Simulation summary

We ran PET-OMat-S (machine-learned potential) on AlScN₂ [P3m1, No. 156] and found that its conventional cell volume (4 atoms) is 50.37 Å³. We ran r²SCAN+rVV10 on SbS₂F₆ [C2, No. 5] and found that its volume of the conventional unit cell is 558.7 Å³ and its number of formula units Z is 4. We ran EAM (force field) on PtCo₂ [P3̄m1, No. 164] and found that its cell volume V is 37.14 Å³ and its number of atoms in the cell is 3. When CdO [Fm3̄m, No. 225] is calculated with HSE06 hybrid DFT, the unit cell volume (8 atoms) is 104.2 Å³. We ran DFT (PBEsol) on MoBaS₃ [P6₃/mmc, No. 194] and found that its volume of the unit cell (10 atoms) is 219.9 Å³. We ran r2SCAN meta-GGA on Fe₂NbSc [Fm3̄m, No. 225] and found that its cell volume V is 238.2 Å³, its number of atoms in the cell is 16 and its volume per atom is 14.89 Å³. When SnNiIn [F4̄3m, No. 216] is calculated with DFT (PBEsol), the unit cell volume (12 atoms) is 231.4 Å³ and the volume per atom is 19.28 Å³. When Hg₃S₂Te [P3m1, No. 156] is calculated with r2SCAN meta-GGA, the volume of the unit cell (6 atoms) is 174.2 Å³.